- Rb2AgAlI6 (Fm-3m): DFT-LDA (remark: doubtful: it includes the strain energy of another functional's geometry) heat of formation -1.13 eV/atom
- CoBi2O6 (P-31m): DFT (PBEsol) (remark: doubtful) heat of formation -0.78 eV/atom